Formula, Space group, Case, Functional, Remark, Result
ordered Ga0.5Al0.5N, "P-4m2, No. 115", pressure: 2.5 GPa, DFT (r2SCAN), without LO-TO splitting, highest Γ-point phonon frequency 802 cm^-1
AgBS2, "I-42d, No. 122", -, DFT (r2SCAN), -, K0 99 GPa
BaAg2SiSe3S, "P1, No. 1", -, r2SCAN+rVV10 shifted to the HSE06 gap, -, "RI at 589 nm (vibration direction 46° from a) 2.58; refractive index for 589 nm light polarised at an angle of 51° to the b-axis 2.75; refractive index (589 nm, 56° from c) 2.78"
Rb4LaNp3O12, "C2/m, No. 12", -, r2SCAN+U, -, maximum local spin magnetic moment μ_spin within a sphere 1.68 Bohr magnetons
C12H12BN8Tl, P-1, -, r2SCAN+rVV10, -, elastic modulus c24 -1.1 GPa; elastic modulus c25 -1.8 GPa; elastic modulus c26 -0.1 GPa; elastic modulus c34 -1.1 GPa; elastic modulus c35 3.6 GPa; elastic modulus c36 -2.3 GPa
Si4O8Se, P1, start: r²SCAN, G0W0 from r2SCAN, -, smallest direct energy gap from single-shot GW with r²SCAN orbitals and eigenvalues 3.96 eV; direct QP gap minus fundamental QP gap (G_0W_0 from r2SCAN) 0.11 eV
Pb2CdSnCl8, P2/m, -, hybrid DFT (HSE06), -, calculated lowest direct bandgap 3.75 eV; calculated band-gap energy (incl. SOC) 3.15 eV; calculated direct band gap with SOC 3.42 eV
FeAu2F8, "P21/c, No. 14", -, r2SCAN+U, -, saturation magnetisation μ_0M_s 0.30 T; Fermi-level spin polarization -100 %